Calculated properties

* hexagonal MgRhSn (P-62m, hexagonal): r2SCAN meta-GGA unscreened Drude ħω_p 4.51 eV, smallest principal Drude plasma energy ħω_p 4.24 eV, position of the lowest plasmon resonance 16.18 eV, −Re(ε)/Im(ε) at a wavelength of 633 nm 0.42, solar absorptance of an opaque sample 40 %, visible light transmission (VLT) through a 10 nm film 36 %
* orthorhombic Cs4AuBr3 (Cmmm, orthorhombic): HSE06 hybrid DFT theoretical widest band gap in the vicinity of the Fermi level 3.897 eV, theoretical ε(lowest unoccupied) − ε(highest occupied) 3.897 eV
* monoclinic Mg2Fe12P7 (Pm, monoclinic): r2SCAN meta-GGA average Bader charge of Mg 1.68 e, average Bader charge of Fe 0.39 e, average Bader charge of P -1.16 e
* tetragonal LaRhAsN(001) surface (P4/nmm, tetragonal), La termination above N: r2SCAN meta-GGA work function 1.4 eV
* rhombohedral AlSi2AsTe6 (R3, rhombohedral): r2SCAN meta-GGA magnetization M 0.0 Bohr magnetons per atom
* orthorhombic AlNi5 (Cmmm, orthorhombic): r2SCAN meta-GGA (remark: doubtful) enthalpy of formation -0.3 eV atom⁻¹
* monoclinic WO2F (C2/c, monoclinic): r2SCAN+U average Bader charge of W 2.99 e, average Bader charge of O -1.13 e, average Bader charge of F -0.73 e
* tetragonal CoNi12Ag3 (P4/mmm, tetragonal): MS-B86bl density of electronic states g(E) within roughly 0.4 eV on either side of the Fermi level 1.048 states/eV per atom, near-E_F spin polarization -66.86 %, largest local magnetic moment (spin contribution) 2.024 Bohr magnetons
* trigonal Sc2In4O9 (P-3c1, trigonal), V_In, 4d site at (1/3, 2/3, 0.02), at the chemical potential limit minimizing the defect formation energy: r2SCAN with HSE06 band edges (remark: further charges may be stable) formation energy (charge -3, Fermi level at VBM) 10.60 eV
* monoclinic Ba2SiSe4 (P21/m, monoclinic), Se_i, at the defect's most favorable μ limit: r2SCAN+rVV10 with HSE06 band edges formation energy (charge +2, Fermi level at VBM) 0.31 eV, formation energy (charge +1, Fermi level at VBM) 0.57 eV, formation energy (charge 0, Fermi level at VBM) 1.07 eV, formation energy (charge -1, Fermi level at VBM) 3.57 eV, formation energy (charge -2, Fermi level at VBM) 5.79 eV
* orthorhombic Y3Ag2Al9 (Immm, orthorhombic): r2SCAN meta-GGA stiffness coefficient c11 157 GPa, stiffness coefficient c12 57.1 GPa, stiffness coefficient c13 45.8 GPa, stiffness coefficient c22 143 GPa, stiffness coefficient c23 58.2 GPa, stiffness coefficient c33 156 GPa
* rhombohedral Ba3Y4O9 (R32, rhombohedral): r2SCAN meta-GGA theoretical density 5.55 g/cm³, decomposition energy (negative if stable) 24 meV/atom, cohesive energy per atom 6.47 eV atom⁻¹
* ZnAl2Se3S (P1): r2SCAN meta-GGA stiffness coefficient c24 2.8 GPa, stiffness coefficient c25 -0.1 GPa, stiffness coefficient c26 1.3 GPa, stiffness coefficient c34 2.7 GPa, stiffness coefficient c35 -3.2 GPa, stiffness coefficient c36 0.4 GPa
* monoclinic CaMg(AsO4)F (C2/c, monoclinic), T = 300 K: r2SCAN meta-GGA phonon thermal conductivity in the a direction inside one 100 nm grain 2.4 W m-1 K-1, single-grain lattice thermal conductivity κ_l (b axis, 100 nm grain) 2.1 W m-1 K-1, phonon thermal conductivity in the c direction inside one 100 nm grain 2.0 W m-1 K-1
* orthorhombic Cs2MgIBr3 (Immm, orthorhombic): DFT (PBEsol) enthalpy of formation -1.7 eV atom⁻¹
* ordered Hf0.5Zr0.5O2 (Pc, monoclinic), Al_Zr-Sr_Hf, alloy in an ordered configuration: HSE06 hybrid DFT (remark: the host may rearrange around Al_Zr–Sr_Hf(0); the host may rearrange around Al_Zr–Sr_Hf(-1)) acceptor level (0/−) above E_v 1.27 eV, acceptor level (0/−) below E_c 4.31 eV
* Rb2Au6SnSi (R3m): r2SCAN meta-GGA enthalpy of formation -0.3 eV atom⁻¹
* tetragonal ordered BeSe0.5S0.5 (P-4m2, tetragonal), T = 300 K: r2SCAN meta-GGA 50% quantile of the κ_L-weighted phonon frequency distribution for a 100 nm grain size 140 cm^-1, 90% quantile of the κ_L-weighted phonon frequency distribution for a 100 nm grain size 249 cm^-1
* NbMoSe4, 2D form: HSE06 hybrid DFT work function 5.7 eV
* amorphous As25Ga13Se62: r2SCAN+rVV10 (remark: a learned potential made the glass) density (d) 4.501 g/cm³, Young's modulus (Y) 20.903 GPa, mean coordination number ⟨r⟩ 2.620, bond length averaged over all bonds 2.421 Å, formation energy per atom (E_form) -0.202 eV atom⁻¹
* Cu6Zn2Al (C2/m): r2SCAN meta-GGA electric field gradient V_zz at Zn -0.26 ×10²¹ V/m², η_Q(Zn) 0.79, magnitude of C_Q(Zn) 0.766 MHz, highest ν_NQR(Zn) 0.210 MHz, electric field gradient V_zz at Al -0.46 ×10²¹ V/m², η_Q(Al) 0.26
* triclinic C16H28CuN2O10S4 (P-1, triclinic): r2SCAN+rVV10 Weiss constant θ -1.9 K
* orthorhombic Ca3GaAlGe2 (Imm2, orthorhombic): r2SCAN meta-GGA free-carrier plasma frequency 2.66 eV, Fermi-surface rms average of v_F 5.27 ×10⁵ m/s, figure of merit ρ_0λ 37.7 ×10⁻¹⁶ Ω m², smallest intraband plasma frequency 1.07 eV, ħω_p (max) 3.21 eV, resistivity × MFP along the best axis 22.9 ×10⁻¹⁶ Ω m²
* tetragonal Ir2CuZn5 (I4/mmm, tetragonal): r2SCAN meta-GGA density of electronic states g(E) within roughly 0.2 eV on either side of the Fermi level 0.359 states/eV per atom
* rhombohedral MoH3F3 (R3m, rhombohedral): rMS-RPBEl (remark: doubtful) electron band mass 2.53 m_0
* orthorhombic HfCo5 (Cmmm, orthorhombic): r2SCAN meta-GGA enthalpy of formation -0.1 eV atom⁻¹
* cubic AlTe (Fm-3m, cubic), [001] axis strained by +1.5%, remaining dimensions unchanged: SCAN density of electronic states g(E) within roughly 0.2 eV on either side of the Fermi level 0.424 states/eV per atom, average band velocity magnitude at E_F 10.21 10⁵ m/s, elastic strain energy 1.598 meV/atom, axial stress under uniaxial loading (tensile positive) 1.494 GPa
* rhombohedral Mg3Sc4N6 (R-3m, rhombohedral): r2SCAN meta-GGA enthalpy of formation -1.5 eV atom⁻¹
* R3c Ag3AsS3(11-20) on Fm-3m PbS(100): r2SCAN+rVV10 work of separation 0.54 J m-2, minimum distance across the interface d_min 2.46 Å, interface dipole potential step ΔV 0.61 eV
* orthorhombic CrNi2Si3 (Pmc21, orthorhombic): r2SCAN meta-GGA Cr 3d contribution to N(E_F) in states per eV per Cr atom 0.61, Ni 3d contribution to N(E_F) in states per eV per Ni atom 0.20, Si 3p contribution to N(E_F) in states per eV per Si atom 0.10
* orthorhombic Ta3GeB (Cmcm, orthorhombic): r2SCAN meta-GGA magnitude of C_Q(B) 0.336 MHz, highest ν_NQR(B) 0.168 MHz
* raspite-type PbWO4: DD-RSH-CAM with spin-orbit coupling theoretical DD-RSH-CAM direct–fundamental gap difference E_g,dir − E_g 0.03 eV